Simulation summary

| compound | theory | remark | result |
|---|---|---|---|
| I-42d ZnGeAs2(110) on F-43m AlAs(110) | r²SCAN+rVV10 with HSE06 band edges | not checked against measurements | valence band offset E_v(film) − E_v(substrate) 0.70 eV; conduction band offset E_c(film) − E_c(substrate) -0.26 eV |
| In2S3(001) [I4_1/amd] deposited on Si3Ge(110) [P-4m2] [diamond structure (100)] | r²SCAN+rVV10 with HSE06 band edges | - | valence band offset E_v(film) − E_v(substrate) -1.35 eV; conduction band offset E_c(film) − E_c(substrate) -0.24 eV |
| Ag2SO4(001) [Fddd] deposited on WSe2(0001) [P6_3/mmc] | r²SCAN+rVV10 with HSE06 band edges | - | valence band offset E_v(film) − E_v(substrate) -1.38 eV; conduction band offset E_c(film) − E_c(substrate) 0.37 eV |
| P2/c ZnWO4(110) on R-3c InF3(10-14) | r²SCAN+rVV10 with HSE06 band edges | - | valence band offset E_v(film) − E_v(substrate) 1.58 eV; conduction band offset E_c(film) − E_c(substrate) -0.515 eV |
| BeSe(110) [F-43m] deposited on ZnS(110) [F-43m] | HSE06 | - | valence band offset E_v(film) − E_v(substrate) 0.47 eV |
| BN(0001) [P6_3/mmc] deposited on Sr2NBr(10-14) [R-3m] | r²SCAN+rVV10 with HSE06 band edges | - | valence band offset E_v(film) − E_v(substrate) -3.50 eV; conduction band offset E_c(film) − E_c(substrate) -0.86 eV |
| FeP2(010) [Pnnm] deposited on CuAlSe2(103) [I-42d] | r²SCAN+rVV10 with HSE06 band edges | - | valence band offset E_v(film) − E_v(substrate) -0.262 eV; conduction band offset E_c(film) − E_c(substrate) -0.958 eV |
| AlGaAs2(001) [P-4m2] [zincblende (100)] deposited on BeTe(100) [F-43m], fit 2 | r²SCAN+rVV10 with dielectric-dependent hybrid r²SCAN band edges | not checked against measurements | valence band offset E_v(film) − E_v(substrate) -0.26 eV; conduction band offset E_c(film) − E_c(substrate) -1.13 eV |
| Pna21 BiInO3(100) on Fd-3m Ge(110) | r²SCAN+rVV10 with HSE06 band edges | - | valence band offset E_v(film) − E_v(substrate) -2.45 eV |
| TiO2(101) [I4_1/amd] deposited on Gd3NbO7(100) [Cmcm], fit 2 | r²SCAN+rVV10 with HSE06 band edges | 4f levels left out | valence band offset E_v(film) − E_v(substrate) -0.500 eV; conduction band offset E_c(film) − E_c(substrate) -1.17 eV |
| Bi2Se3O10(100) [C2/c] deposited on BiCuS2(100) [Pnma] | r²SCAN+rVV10 with HSE06 band edges | - | valence band offset E_v(film) − E_v(substrate) -2.99 eV |
| Ia-3 Pr2O3(110) on F-43m GaP(110) | r²SCAN+rVV10 with HSE06 band edges | 4f levels left out | valence band offset E_v(film) − E_v(substrate) -2.60 eV; conduction band offset E_c(film) − E_c(substrate) 0.232 eV |
| SrBiO3(10-1) [P2_1/c] deposited on CdSe(110) [F-43m] | r²SCAN+rVV10 with HSE06 band edges | - | valence band offset E_v(film) − E_v(substrate) 0.86 eV; conduction band offset E_c(film) − E_c(substrate) 0.56 eV |
| PtP2(100) [Pa-3] deposited on CaNb2O4(100) [Pbcm] | r²SCAN+rVV10 with HSE06 band edges | - | valence band offset E_v(film) − E_v(substrate) -0.37 eV; conduction band offset E_c(film) − E_c(substrate) -0.70 eV |
| P21/c La2SiO5(100) on Pbcn BiVO4(010) | r²SCAN+rVV10 with HSE06 band edges | - | valence band offset E_v(film) − E_v(substrate) 0.274 eV; conduction band offset E_c(film) − E_c(substrate) 2.97 eV |
| MgGeP2(001) [I-42d] deposited on CdS(100) [F-43m] | r²SCAN+rVV10 with dielectric-dependent hybrid r²SCAN band edges | not checked against measurements | valence band offset E_v(film) − E_v(substrate) 0.65 eV; conduction band offset E_c(film) − E_c(substrate) 0.31 eV |
| InSiTe3(0001) [P-31m] deposited on NaHoS2(0001) [R-3m] | r²SCAN+rVV10 with HSE06 band edges | 4f levels left out | valence band offset E_v(film) − E_v(substrate) -0.51 eV; conduction band offset E_c(film) − E_c(substrate) -2.75 eV |
| Ag2ZnSiS4(010) [Pc] deposited on Cu2CdGeS4(010) [Pmn2_1] | r²SCAN+rVV10 with HSE06 band edges | - | valence band offset E_v(film) − E_v(substrate) -0.44 eV; conduction band offset E_c(film) − E_c(substrate) 0.84 eV |
| Ge(110) [Fd-3m] deposited on Si3Ge(112) [P-4m2] [diamond structure (110)] | r²SCAN+rVV10 with HSE06 band edges | not checked against measurements | valence band offset E_v(film) − E_v(substrate) 0.65 eV; conduction band offset E_c(film) − E_c(substrate) 0.50 eV |
| ZnSb2O6(101) [P4_2/mnm] deposited on BeSiN2(010) [Pna2_1] | r²SCAN+rVV10 with HSE06 band edges | - | valence band offset E_v(film) − E_v(substrate) -0.408 eV; conduction band offset E_c(film) − E_c(substrate) -4.10 eV |
| InGaN2(100) [Pmc2_1] [wurtzite (11-20)] deposited on BaTiO3(010) [Amm2], fit 3 | r²SCAN+rVV10 with HSE06 band edges | - | valence band offset E_v(film) − E_v(substrate) 1.86 eV; conduction band offset E_c(film) − E_c(substrate) -0.0563 eV |
| ScPO4(110) [I4_1/amd] deposited on MgTiO3(01-12) [R-3] | r²SCAN+rVV10 with HSE06 band edges | - | valence band offset E_v(film) − E_v(substrate) -0.62 eV; conduction band offset E_c(film) − E_c(substrate) 0.82 eV |
| P-4m2 Si3Ge(112) [diamond structure (110)] on Fd-3m Bi2Sn2O7(110) | r²SCAN+rVV10 with HSE06 band edges | - | valence band offset E_v(film) − E_v(substrate) 2.30 eV |
| ScPtSb(110) [F-43m] deposited on SrTiO3(110) [Pm-3m] | r²SCAN+rVV10 with HSE06 band edges | - | valence band offset E_v(film) − E_v(substrate) 3.38 eV; conduction band offset E_c(film) − E_c(substrate) 0.820 eV |
| PbI2(0001) [P6_3mc] [4H polytype] deposited on MnPS3(001) [C2/m] | r²SCAN+rVV10 with HSE06 band edges | - | valence band offset E_v(film) − E_v(substrate) 0.222 eV; conduction band offset E_c(film) − E_c(substrate) -0.567 eV |
| Rb2O(111) [Fm-3m] deposited on SiO2(10-10) [P3_221] | r²SCAN+rVV10 with HSE06 band edges | - | valence band offset E_v(film) − E_v(substrate) 4.47 eV; conduction band offset E_c(film) − E_c(substrate) -0.652 eV |
| BaCO3(001) [Pnma] deposited on CuInS2(101) [I-42d] | r²SCAN+rVV10 with HSE06 band edges | - | valence band offset E_v(film) − E_v(substrate) -1.35 eV; conduction band offset E_c(film) − E_c(substrate) 3.73 eV |
| AlInP2(112) [P-4m2] [zincblende (110)] deposited on AlGaAs2(100) [P-4m2] [zincblende (110)], fit 3 | HSE06 | not checked against measurements | valence band offset E_v(film) − E_v(substrate) -0.39 eV; conduction band offset E_c(film) − E_c(substrate) 0.03 eV |
| Si3N4(10-10) [P31c] deposited on CaBr2(010) [Pnnm] | r²SCAN+rVV10 with HSE06 band edges | - | valence band offset E_v(film) − E_v(substrate) 1.32 eV; conduction band offset E_c(film) − E_c(substrate) 1.58 eV |
| SrF2(110) [Fm-3m] deposited on MgGeP2(100) [I-42d] | r²SCAN+rVV10 with HSE06 band edges | - | valence band offset E_v(film) − E_v(substrate) -3.97 eV; conduction band offset E_c(film) − E_c(substrate) 3.02 eV |
| P42/mnm MgF2(100) on F-43m GaP(110) | r²SCAN+rVV10 with HSE06 band edges | - | valence band offset E_v(film) − E_v(substrate) -6.07 eV; conduction band offset E_c(film) − E_c(substrate) 1.35 eV |
| I-42d MgGeAs2(001) on Pnma MoO3(100) | r²SCAN+rVV10 with HSE06 band edges | - | valence band offset E_v(film) − E_v(substrate) 2.56 eV; conduction band offset E_c(film) − E_c(substrate) 0.87 eV |